Calculated properties

Within HSE06 + SOC, beta-SnSe (Cmcm, orthorhombic) is found to have a c-axis electrical conductivity per relaxation time σ/τ of the undoped material at 300 K of 0.00033 ×10¹⁸ per Ω m s, a c-axis electrical conductivity per relaxation time σ/τ of the undoped material at 600 K of 0.070 ×10¹⁸ per Ω m s and a c-axis electrical conductivity per relaxation time σ/τ of the undoped material at 900 K of 0.58 ×10¹⁸ per Ω m s. Within HSE06 + SOC, Cs$_{2}$P$_{3}$ (Fmmm, orthorhombic) is found to have an intrinsic σ/τ along the a axis at 900 K of 0.00081 ×10¹⁸ per Ω m s, an intrinsic b-axis conductivity per unit relaxation time (σ$_{b}$/τ) at T = 900 K of 0.0016 ×10¹⁸ per Ω m s and a c-axis electrical conductivity per relaxation time σ/τ of the undoped material at 900 K of 0.0016 ×10¹⁸ per Ω m s. Bi$_{2}$Se$_{2}$S (Immm, orthorhombic) was studied in r²SCAN + SOC (remark: The undoped crystal's own electrons and holes change the coefficient by 10 μV/K or more up to 10¹⁹ per cm³ at 300 K, up to 10²⁰ at 600 K and up to 10²⁰ at 900 K, and the second set's often at heavier doping and lower temperature too. Those values, of which some even have their sign reversed, hang on the gap, and on giving electrons and holes the same relaxation time. r2SCAN usually makes a gap too narrow. HSE06 gives these bands a gap of 0.10 eV), where its intrinsic σ/τ along the a axis at 300 K equals 0.15 ×10¹⁸ per Ω m s, its intrinsic σ/τ along the a axis at 600 K equals 0.98 ×10¹⁸ per Ω m s, its intrinsic σ/τ along the a axis at 900 K equals 3.2 ×10¹⁸ per Ω m s, its intrinsic b-axis conductivity per unit relaxation time (σ$_{b}$/τ) at T = 300 K equals 1.7 ×10¹⁸ per Ω m s, its intrinsic b-axis conductivity per unit relaxation time (σ$_{b}$/τ) at T = 600 K equals 8.5 ×10¹⁸ per Ω m s and its intrinsic b-axis conductivity per unit relaxation time (σ$_{b}$/τ) at T = 900 K equals 21 ×10¹⁸ per Ω m s. CsPt$_{2}$Se$_{3}$ (R$\bar{3}$m, rhombohedral) was studied in r²SCAN + SOC (remark: The undoped crystal's own electrons and holes change the coefficient by 10 μV/K or more up to 10¹⁹ per cm³ at 900 K, and the second set's often at heavier doping and lower temperature too. Those values, of which some even have their sign reversed, hang on the gap, and on giving electrons and holes the same relaxation time. r2SCAN usually makes a gap too narrow. HSE06 gives these bands a gap of 1.59 eV), where its intrinsic σ/τ along the a axis at 600 K equals 0.00084 ×10¹⁸ per Ω m s, its intrinsic σ/τ along the a axis at 900 K equals 0.042 ×10¹⁸ per Ω m s, its c-axis electrical conductivity per relaxation time σ/τ of the undoped material at 600 K equals 0.00032 ×10¹⁸ per Ω m s and its c-axis electrical conductivity per relaxation time σ/τ of the undoped material at 900 K equals 0.014 ×10¹⁸ per Ω m s. LiAsSe2 (Cc) was studied in r²SCAN + SOC (remark: The undoped crystal's own electrons and holes change the coefficient by 10 μV/K or more up to 10¹⁹ per cm³ at 900 K, and the second set's often at heavier doping and lower temperature too. Those values, of which some even have their sign reversed, hang on the gap, and on giving electrons and holes the same relaxation time. r2SCAN usually makes a gap too narrow. HSE06 gives these bands a gap of 1.21 eV), where its intrinsic conductivity per unit relaxation time (σ/τ) along the best-conducting principal axis at T = 600 K equals 0.0058 ×10¹⁸ per Ω m s, its intrinsic conductivity per unit relaxation time (σ/τ) along the best-conducting principal axis at T = 900 K equals 0.20 ×10¹⁸ per Ω m s, its second-largest principal value of intrinsic σ/τ at 600 K equals 0.0013 ×10¹⁸ per Ω m s, its second-largest principal value of intrinsic σ/τ at 900 K equals 0.042 ×10¹⁸ per Ω m s, its σ$_{3}$/τ (undoped, 600 K) equals 0.00045 ×10¹⁸ per Ω m s and its σ$_{3}$/τ (undoped, 900 K) equals 0.012 ×10¹⁸ per Ω m s. SrInAlTe$_{4}$ (P4/nbm, tetragonal) was studied in r²SCAN + SOC (remark: The undoped crystal's own electrons and holes change the coefficient by 10 μV/K or more up to 10¹⁸ per cm³ at 900 K, and the second set's often at heavier doping and lower temperature too. Those values hang on the gap, and on giving electrons and holes the same relaxation time. r2SCAN usually makes a gap too narrow. HSE06 gives these bands a gap of 1.27 eV), where its intrinsic electrical conductivity divided by the relaxation time at 600 K equals 0.00049 ×10¹⁸ per Ω m s and its intrinsic electrical conductivity divided by the relaxation time at 900 K equals 0.021 ×10¹⁸ per Ω m s. Within HSE06 + SOC, CoSc$_{7}$Cl$_{12}$ (R$\bar{3}$, rhombohedral) (remark: The electrons are so heavy that they may hop rather than move in bands, which the calculation assumes) is found to have an intrinsic electrical conductivity divided by the relaxation time at 600 K of 0.032 ×10¹⁸ per Ω m s and an intrinsic electrical conductivity divided by the relaxation time at 900 K of 0.29 ×10¹⁸ per Ω m s. BiCuO$_{2}$ (P2$_{1}$/m, monoclinic) was studied in r²SCAN + SOC (remark: The undoped crystal's own electrons and holes change the coefficient by 10 μV/K or more up to 10¹⁹ per cm³ at 900 K, and the second set's often at heavier doping and lower temperature too. Those values, of which some even have their sign reversed, hang on the gap, and on giving electrons and holes the same relaxation time. r2SCAN usually makes a gap too narrow. HSE06 gives these bands a gap of 1.75 eV), where its intrinsic conductivity per unit relaxation time (σ/τ) along the best-conducting principal axis at T = 600 K equals 0.0012 ×10¹⁸ per Ω m s, its intrinsic conductivity per unit relaxation time (σ/τ) along the best-conducting principal axis at T = 900 K equals 0.046 ×10¹⁸ per Ω m s, its second-largest principal value of intrinsic σ/τ at 600 K equals 0.00098 ×10¹⁸ per Ω m s, its second-largest principal value of intrinsic σ/τ at 900 K equals 0.039 ×10¹⁸ per Ω m s, its σ$_{3}$/τ (undoped, 600 K) equals 0.00068 ×10¹⁸ per Ω m s and its σ$_{3}$/τ (undoped, 900 K) equals 0.026 ×10¹⁸ per Ω m s. LiBaGe$_{2}$ (Pnma, orthorhombic) was studied in r²SCAN + SOC (remark: The undoped crystal's own electrons and holes change the coefficient by 10 μV/K or more up to 10²¹ per cm³ at 300 K, up to 10²¹ at 600 K and up to 10²¹ at 900 K, and the second set's often at heavier doping and lower temperature too. Those values hang on the overlap, and on giving electrons and holes the same relaxation time. r2SCAN can close a real gap. HSE06 gives these bands no gap), where its intrinsic σ/τ along the a axis at 300 K equals 260 ×10¹⁸ per Ω m s, its intrinsic σ/τ along the a axis at 600 K equals 260 ×10¹⁸ per Ω m s, its intrinsic σ/τ along the a axis at 900 K equals 260 ×10¹⁸ per Ω m s, its intrinsic b-axis conductivity per unit relaxation time (σ$_{b}$/τ) at T = 300 K equals 230 ×10¹⁸ per Ω m s, its intrinsic b-axis conductivity per unit relaxation time (σ$_{b}$/τ) at T = 600 K equals 230 ×10¹⁸ per Ω m s and its intrinsic b-axis conductivity per unit relaxation time (σ$_{b}$/τ) at T = 900 K equals 230 ×10¹⁸ per Ω m s. Within r²SCAN + SOC, SrY$_{2}$GeN$_{4}$ (Cmcm, orthorhombic) is found to have an intrinsic σ/τ along the a axis at 900 K of 0.0027 ×10¹⁸ per Ω m s, an intrinsic b-axis conductivity per unit relaxation time (σ$_{b}$/τ) at T = 900 K of 0.00078 ×10¹⁸ per Ω m s and a c-axis electrical conductivity per relaxation time σ/τ of the undoped material at 900 K of 0.00044 ×10¹⁸ per Ω m s. Within HSE06 + SOC, NiP (Pbca, orthorhombic) is found to have an intrinsic σ/τ along the a axis at 300 K of 150 ×10¹⁸ per Ω m s, an intrinsic σ/τ along the a axis at 600 K of 150 ×10¹⁸ per Ω m s, an intrinsic σ/τ along the a axis at 900 K of 150 ×10¹⁸ per Ω m s, an intrinsic b-axis conductivity per unit relaxation time (σ$_{b}$/τ) at T = 300 K of 180 ×10¹⁸ per Ω m s, an intrinsic b-axis conductivity per unit relaxation time (σ$_{b}$/τ) at T = 600 K of 190 ×10¹⁸ per Ω m s and an intrinsic b-axis conductivity per unit relaxation time (σ$_{b}$/τ) at T = 900 K of 200 ×10¹⁸ per Ω m s. Au3GeP7 (P21/m) was studied in r²SCAN + SOC (remark: The undoped crystal's own electrons and holes change the coefficient by 10 μV/K or more up to 10²⁰ per cm³ at 300 K, up to 10²¹ at 600 K and up to 10²¹ at 900 K, and the second set's often at heavier doping and lower temperature too. Those values hang on the overlap, and on giving electrons and holes the same relaxation time. r2SCAN can close a real gap. HSE06 gives these bands no gap), where its σ$_{3}$/τ (undoped, 300 K) equals 11 ×10¹⁸ per Ω m s, its σ$_{3}$/τ (undoped, 600 K) equals 13 ×10¹⁸ per Ω m s and its σ$_{3}$/τ (undoped, 900 K) equals 15 ×10¹⁸ per Ω m s. HgCd4S5 (R3m) was studied in r²SCAN + SOC (remark: The undoped crystal's own electrons and holes change the coefficient by 10 μV/K or more up to 10¹⁸ per cm³ at 900 K, and the second set's often at heavier doping and lower temperature too. Those values hang on the gap, and on giving electrons and holes the same relaxation time. r2SCAN usually makes a gap too narrow. HSE06 gives these bands a gap of 1.54 eV), where its intrinsic σ/τ along the a axis at 600 K equals 0.00059 ×10¹⁸ per Ω m s, its intrinsic σ/τ along the a axis at 900 K equals 0.021 ×10¹⁸ per Ω m s, its c-axis electrical conductivity per relaxation time σ/τ of the undoped material at 600 K equals 0.00042 ×10¹⁸ per Ω m s and its c-axis electrical conductivity per relaxation time σ/τ of the undoped material at 900 K equals 0.014 ×10¹⁸ per Ω m s. Cu$_{3}$AsSe$_{2}$S$_{2}$ (C2, monoclinic) was studied in r²SCAN + SOC (remark: The undoped crystal's own electrons and holes change the coefficient by 10 μV/K or more up to 10²¹ per cm³ at 300 K, up to 10²¹ at 600 K and up to 10²¹ at 900 K, and the second set's often at heavier doping and lower temperature too. Those values hang on the overlap, and on giving electrons and holes the same relaxation time. r2SCAN can close a real gap. HSE06 gives these bands a gap of 0.21 eV), where its σ$_{3}$/τ (undoped, 300 K) equals 24 ×10¹⁸ per Ω m s, its σ$_{3}$/τ (undoped, 600 K) equals 27 ×10¹⁸ per Ω m s and its σ$_{3}$/τ (undoped, 900 K) equals 31 ×10¹⁸ per Ω m s. Within r²SCAN + SOC, AgMg$_{2}$InSe$_{4}$ (Cm, monoclinic) (remark: The undoped crystal's own electrons and holes change the coefficient by 10 μV/K or more up to 10¹⁸ per cm³ at 600 K and up to 10¹⁹ at 900 K, and the second set's often at heavier doping and lower temperature too. Those values, of which some even have their sign reversed, hang on the gap, and on giving electrons and holes the same relaxation time. r2SCAN usually makes a gap too narrow. HSE06 gives these bands a gap of 1.15 eV) is found to have an intrinsic conductivity per unit relaxation time (σ/τ) along the best-conducting principal axis at T = 600 K of 0.024 ×10¹⁸ per Ω m s, an intrinsic conductivity per unit relaxation time (σ/τ) along the best-conducting principal axis at T = 900 K of 0.29 ×10¹⁸ per Ω m s, a second-largest principal value of intrinsic σ/τ at 600 K of 0.015 ×10¹⁸ per Ω m s, a second-largest principal value of intrinsic σ/τ at 900 K of 0.17 ×10¹⁸ per Ω m s, a σ$_{3}$/τ (undoped, 600 K) of 0.011 ×10¹⁸ per Ω m s and a σ$_{3}$/τ (undoped, 900 K) of 0.12 ×10¹⁸ per Ω m s. Bi3AsSe3 (P21/m) was studied in HSE06 + SOC, where its σ$_{3}$/τ (undoped, 300 K) equals 0.069 ×10¹⁸ per Ω m s, its σ$_{3}$/τ (undoped, 600 K) equals 0.70 ×10¹⁸ per Ω m s and its σ$_{3}$/τ (undoped, 900 K) equals 2.7 ×10¹⁸ per Ω m s. Within HSE06 + SOC, CaCdPb (P$\bar{6}$2m, hexagonal) is found to have an intrinsic electrical conductivity divided by the relaxation time at 300 K of 110 ×10¹⁸ per Ω m s, an intrinsic electrical conductivity divided by the relaxation time at 600 K of 100 ×10¹⁸ per Ω m s and an intrinsic electrical conductivity divided by the relaxation time at 900 K of 100 ×10¹⁸ per Ω m s. Within HSE06 + SOC, AgBiOS (P4/nmm, tetragonal) is found to have an intrinsic electrical conductivity divided by the relaxation time at 600 K of 0.00013 ×10¹⁸ per Ω m s and an intrinsic electrical conductivity divided by the relaxation time at 900 K of 0.0089 ×10¹⁸ per Ω m s. Ba$_{2}$ZnBi$_{2}$ (Ibam, orthorhombic) was studied in HSE06 + SOC, where its c-axis electrical conductivity per relaxation time σ/τ of the undoped material at 300 K equals 4.3 ×10¹⁸ per Ω m s, its c-axis electrical conductivity per relaxation time σ/τ of the undoped material at 600 K equals 6.6 ×10¹⁸ per Ω m s and its c-axis electrical conductivity per relaxation time σ/τ of the undoped material at 900 K equals 9.9 ×10¹⁸ per Ω m s. Within HSE06 + SOC, B2 RhGa is found to have an intrinsic electrical conductivity divided by the relaxation time at 300 K of 600 ×10¹⁸ per Ω m s, an intrinsic electrical conductivity divided by the relaxation time at 600 K of 600 ×10¹⁸ per Ω m s and an intrinsic electrical conductivity divided by the relaxation time at 900 K of 600 ×10¹⁸ per Ω m s. Ag$_{2}$ZnO$_{4}$ (I4$_{1}$/a, tetragonal) was studied in r²SCAN + SOC (remark: The undoped crystal's own electrons and holes change the coefficient by 10 μV/K or more up to 10¹⁹ per cm³ at 900 K, and the second set's often at heavier doping and lower temperature too. Those values, of which some even have their sign reversed, hang on the gap, and on giving electrons and holes the same relaxation time. r2SCAN usually makes a gap too narrow. HSE06 gives these bands a gap of 2.18 eV), where its intrinsic σ/τ along the a axis at 600 K equals 0.0010 ×10¹⁸ per Ω m s, its intrinsic σ/τ along the a axis at 900 K equals 0.042 ×10¹⁸ per Ω m s, its c-axis electrical conductivity per relaxation time σ/τ of the undoped material at 600 K equals 0.00077 ×10¹⁸ per Ω m s and its c-axis electrical conductivity per relaxation time σ/τ of the undoped material at 900 K equals 0.033 ×10¹⁸ per Ω m s. Within r²SCAN + SOC, Ba2HfSe2S2 (I4/mmm) (remark: The undoped crystal's own electrons and holes change the coefficient by 10 μV/K or more up to 10¹⁹ per cm³ at 900 K, and the second set's often at heavier doping and lower temperature too. Those values hang on the gap, and on giving electrons and holes the same relaxation time. r2SCAN usually makes a gap too narrow. HSE06 gives these bands a gap of 1.27 eV) is found to have an intrinsic electrical conductivity divided by the relaxation time at 600 K of 0.0019 ×10¹⁸ per Ω m s and an intrinsic electrical conductivity divided by the relaxation time at 900 K of 0.061 ×10¹⁸ per Ω m s. ordered Mg$_{0.5}$Hg$_{0.5}$SiAs$_{2}$ (I$\bar{4}$, tetragonal) was studied in HSE06 + SOC, where its intrinsic σ/τ along the a axis at 900 K equals 0.00072 ×10¹⁸ per Ω m s and its c-axis electrical conductivity per relaxation time σ/τ of the undoped material at 900 K equals 0.00039 ×10¹⁸ per Ω m s. Within r²SCAN + SOC, ZrSnTe (P4/nmm, tetragonal) (remark: The undoped crystal's own electrons and holes change the coefficient by 10 μV/K or more up to 10²⁰ per cm³ at 300 K, up to 10²¹ at 600 K and up to 10²¹ at 900 K, and the second set's often at heavier doping and lower temperature too. Those values hang on the overlap, and on giving electrons and holes the same relaxation time. r2SCAN can close a real gap. HSE06 gives these bands no gap) is found to have an intrinsic σ/τ along the a axis at 300 K of 120 ×10¹⁸ per Ω m s, an intrinsic σ/τ along the a axis at 600 K of 170 ×10¹⁸ per Ω m s, an intrinsic σ/τ along the a axis at 900 K of 200 ×10¹⁸ per Ω m s, a c-axis electrical conductivity per relaxation time σ/τ of the undoped material at 300 K of 12 ×10¹⁸ per Ω m s, a c-axis electrical conductivity per relaxation time σ/τ of the undoped material at 600 K of 14 ×10¹⁸ per Ω m s and a c-axis electrical conductivity per relaxation time σ/τ of the undoped material at 900 K of 16 ×10¹⁸ per Ω m s. orthorhombic RuB$_{2}$ was studied in r²SCAN + SOC (remark: The undoped crystal's own electrons and holes change the coefficient by 10 μV/K or more up to 10²¹ per cm³ at 300 K, up to 10²¹ at 600 K and up to 10²¹ at 900 K, and the second set's often at heavier doping and lower temperature too. Those values, of which some even have their sign reversed, hang on the overlap, and on giving electrons and holes the same relaxation time. r2SCAN can close a real gap. HSE06 gives these bands no gap), where its c-axis electrical conductivity per relaxation time σ/τ of the undoped material at 300 K equals 220 ×10¹⁸ per Ω m s, its c-axis electrical conductivity per relaxation time σ/τ of the undoped material at 600 K equals 220 ×10¹⁸ per Ω m s and its c-axis electrical conductivity per relaxation time σ/τ of the undoped material at 900 K equals 230 ×10¹⁸ per Ω m s. LaAs$_{2}$ (P2$_{1}$/c, monoclinic) was studied in r²SCAN + SOC (remark: The undoped crystal's own electrons and holes change the coefficient by 10 μV/K or more up to 10¹⁸ per cm³ at 300 K, up to 10¹⁹ at 600 K and up to 10²⁰ at 900 K, and the second set's often at heavier doping and lower temperature too. Those values, of which some even have their sign reversed, hang on the gap, and on giving electrons and holes the same relaxation time. r2SCAN usually makes a gap too narrow. HSE06 gives these bands a gap of 0.37 eV), where its σ$_{3}$/τ (undoped, 300 K) equals 0.0027 ×10¹⁸ per Ω m s, its σ$_{3}$/τ (undoped, 600 K) equals 0.15 ×10¹⁸ per Ω m s and its σ$_{3}$/τ (undoped, 900 K) equals 0.82 ×10¹⁸ per Ω m s. Within HSE06 + SOC, β-As$_{2}$Te$_{3}$ is found to have an intrinsic electrical conductivity divided by the relaxation time at 300 K of 0.0027 ×10¹⁸ per Ω m s, an intrinsic electrical conductivity divided by the relaxation time at 600 K of 0.30 ×10¹⁸ per Ω m s and an intrinsic electrical conductivity divided by the relaxation time at 900 K of 2.0 ×10¹⁸ per Ω m s. Within HSE06 + SOC, ThAgPO (P4/nmm) is found to have an intrinsic electrical conductivity divided by the relaxation time at 300 K of 0.0026 ×10¹⁸ per Ω m s, an intrinsic electrical conductivity divided by the relaxation time at 600 K of 0.13 ×10¹⁸ per Ω m s and an intrinsic electrical conductivity divided by the relaxation time at 900 K of 0.58 ×10¹⁸ per Ω m s. Within HSE06 + SOC, PtSe (P42/mmc) is found to have an intrinsic σ/τ along the a axis at 600 K of 0.00018 ×10¹⁸ per Ω m s, an intrinsic σ/τ along the a axis at 900 K of 0.012 ×10¹⁸ per Ω m s, a c-axis electrical conductivity per relaxation time σ/τ of the undoped material at 600 K of 0.00042 ×10¹⁸ per Ω m s and a c-axis electrical conductivity per relaxation time σ/τ of the undoped material at 900 K of 0.025 ×10¹⁸ per Ω m s. Within HSE06 + SOC, rock salt SnS (Fm$\bar{3}$m, cubic) is found to have an intrinsic electrical conductivity divided by the relaxation time at 300 K of 0.72 ×10¹⁸ per Ω m s, an intrinsic electrical conductivity divided by the relaxation time at 600 K of 5.1 ×10¹⁸ per Ω m s and an intrinsic electrical conductivity divided by the relaxation time at 900 K of 11 ×10¹⁸ per Ω m s. Within r²SCAN + SOC, SrIn (Fdd2) (remark: The undoped crystal's own electrons and holes change the coefficient by 10 μV/K or more up to 10²⁰ per cm³ at 300 K, up to 10²¹ at 600 K and up to 10²¹ at 900 K, and the second set's often at heavier doping and lower temperature too. Those values, of which some even have their sign reversed, hang on the overlap, and on giving electrons and holes the same relaxation time. r2SCAN can close a real gap. HSE06 gives these bands no gap) is found to have a c-axis electrical conductivity per relaxation time σ/τ of the undoped material at 300 K of 9.2 ×10¹⁸ per Ω m s, a c-axis electrical conductivity per relaxation time σ/τ of the undoped material at 600 K of 14 ×10¹⁸ per Ω m s and a c-axis electrical conductivity per relaxation time σ/τ of the undoped material at 900 K of 22 ×10¹⁸ per Ω m s. CdIn$_{2}$Se$_{4}$ (I$\bar{4}$2m, tetragonal) was studied in r²SCAN + SOC, where its intrinsic σ/τ along the a axis at 600 K equals 5.7e-05 ×10¹⁸ per Ω m s, its intrinsic σ/τ along the a axis at 900 K equals 0.0047 ×10¹⁸ per Ω m s, its c-axis electrical conductivity per relaxation time σ/τ of the undoped material at 600 K equals 4.9e-05 ×10¹⁸ per Ω m s and its c-axis electrical conductivity per relaxation time σ/τ of the undoped material at 900 K equals 0.0040 ×10¹⁸ per Ω m s.